Formula & Space group & Method & Result \\
\hline
PuCl6 & R-3 & r²SCAN+rVV10 & electron density-of-states effective mass 12 mₑ; N$_{c}$ at 300 K 1e+21 per cm³; energy difference from the first conduction band to the next with the same spin 0.00 eV; energy offset to the CBM of the other spin channel 0.95 eV; hole effective mass 4.5 mₑ; m$_{dh}$* 7.2 mₑ \\
BeMnSe2 & I-42d & r2SCAN meta-GGA & electron density-of-states effective mass 7.0 mₑ; N$_{c}$ at 300 K 4.7e+20 per cm³; energy difference from the first conduction band to the next with the same spin 0.03 eV; hole effective mass 1.8 mₑ; m$_{dh}$* 4.1 mₑ; effective density of states in the valence band at 300 K 2.1e+20 per cm³ \\
C$_{6}$H$_{6}$NO$_{6}$P & P2$_{1}$ & r²SCAN+rVV10 & electron density-of-states effective mass 3.5 mₑ; N$_{c}$ at 300 K 1.7e+20 per cm³; energy distance from the lowest conduction band to the next 0.12 eV; hole effective mass 2.2 mₑ; m$_{dh}$* 6.6 mₑ; effective density of states in the valence band at 300 K 4.3e+20 per cm³ \\
C$_{15}$H$_{13}$NO & Cc & r²SCAN+rVV10 & electron density-of-states effective mass 4.2 mₑ; N$_{c}$ at 300 K 2.2e+20 per cm³; energy distance from the lowest conduction band to the next 0.00 eV; hole effective mass 3.6 mₑ; m$_{dh}$* 5.4 mₑ; effective density of states in the valence band at 300 K 3.1e+20 per cm³ \\
NaCo2TeO6 & R3 & r²SCAN+U & electron density-of-states effective mass 12 mₑ; N$_{c}$ at 300 K 1.1e+21 per cm³; energy difference from the first conduction band to the next with the same spin 0.19 eV; energy offset to the CBM of the other spin channel 0.02 eV; hole effective mass 5.5 mₑ; m$_{dh}$* 11 mₑ \\
GdCu$_{2}$ScO$_{4}$ & P$\bar{3}$m1 & r2SCAN meta-GGA & electron density-of-states effective mass 2.9 mₑ; N$_{c}$ at 300 K 1.3e+20 per cm³; energy difference from the first conduction band to the next with the same spin 0.02 eV; hole effective mass 3.4 mₑ; m$_{dh}$* 16 mₑ; effective density of states in the valence band at 300 K 1.6e+21 per cm³ \\
C$_{6}$N$_{4}$S$_{2}$Cl$_{2}$ & P2$_{1}$/c & r²SCAN+rVV10 & electron density-of-states effective mass 3.4 mₑ; N$_{c}$ at 300 K 1.6e+20 per cm³; energy distance from the lowest conduction band to the next 0.00 eV; hole effective mass 7.4 mₑ; m$_{dh}$* 7.2 mₑ; effective density of states in the valence band at 300 K 4.9e+20 per cm³ \\
Na$_{2}$SrThTe$_{4}$ & P2/m & r²SCAN+rVV10 & electron density-of-states effective mass 0.91 mₑ; N$_{c}$ at 300 K 2.2e+19 per cm³; energy distance from the lowest conduction band to the next 0.84 eV; hole effective mass 1.2 mₑ; m$_{dh}$* 3.5 mₑ; effective density of states in the valence band at 300 K 1.6e+20 per cm³ \\
Li$_{2}$PaMoO$_{6}$ & P$\bar{1}$ & r2SCAN meta-GGA & electron density-of-states effective mass 6.6 mₑ; N$_{c}$ at 300 K 4.2e+20 per cm³; energy difference from the first conduction band to the next with the same spin 0.00 eV; energy offset to the CBM of the other spin channel 0.34 eV; hole effective mass 3.1 mₑ; m$_{dh}$* 3.3 mₑ \\
Tl$_{2}$Sc$_{2}$ZrSe$_{6}$ & C2/m & r²SCAN+rVV10 & electron density-of-states effective mass 2.7 mₑ; N$_{c}$ at 300 K 1.1e+20 per cm³; energy distance from the lowest conduction band to the next 0.23 eV; hole effective mass 0.41 mₑ; m$_{dh}$* 0.53 mₑ; effective density of states in the valence band at 300 K 9.6e+18 per cm³ \\
MnGe$_{3}$Br$_{8}$ & R$\bar{3}$m & r²SCAN+U+rVV10 & electron density-of-states effective mass 0.66 mₑ; N$_{c}$ at 300 K 1.3e+19 per cm³; energy difference from the first conduction band to the next with the same spin 0.25 eV; hole effective mass 2.6 mₑ; m$_{dh}$* 8.0 mₑ; effective density of states in the valence band at 300 K 5.6e+20 per cm³ \\
LT-TiPtGe & - & r2SCAN meta-GGA & electron density-of-states effective mass 1.4 mₑ; N$_{c}$ at 300 K 4.3e+19 per cm³; energy distance from the lowest conduction band to the next 0.14 eV; hole effective mass 1.1 mₑ; m$_{dh}$* 3.9 mₑ; effective density of states in the valence band at 300 K 2e+20 per cm³ \\
BiScO$_{3}$ & C2/c & r2SCAN meta-GGA & electron density-of-states effective mass 0.56 mₑ; N$_{c}$ at 300 K 1.1e+19 per cm³; energy distance from the lowest conduction band to the next 0.67 eV; hole effective mass 3.2 mₑ; m$_{dh}$* 5.3 mₑ; effective density of states in the valence band at 300 K 3e+20 per cm³ \\
Ca7NbSi4O17F & Pc & r2SCAN meta-GGA & electron density-of-states effective mass 29 mₑ; N$_{c}$ at 300 K 3.8e+21 per cm³; energy distance from the lowest conduction band to the next 0.00 eV; hole effective mass 5.8 mₑ; m$_{dh}$* 8.2 mₑ; effective density of states in the valence band at 300 K 5.9e+20 per cm³ \\
Magnéli phase V$_{3}$O$_{5}$ & P2/c & r²SCAN+U & electron density-of-states effective mass 7.9 mₑ; N$_{c}$ at 300 K 5.6e+20 per cm³; energy difference from the first conduction band to the next with the same spin 0.00 eV; energy offset to the CBM of the other spin channel 0.82 eV; hole effective mass 3.3 mₑ; m$_{dh}$* 2.7 mₑ \\
PtSiP & Pbca & r2SCAN meta-GGA & electron density-of-states effective mass 1.6 mₑ; N$_{c}$ at 300 K 4.9e+19 per cm³; energy distance from the lowest conduction band to the next 0.07 eV; hole effective mass 0.24 mₑ; m$_{dh}$* 0.29 mₑ; effective density of states in the valence band at 300 K 3.9e+18 per cm³ \\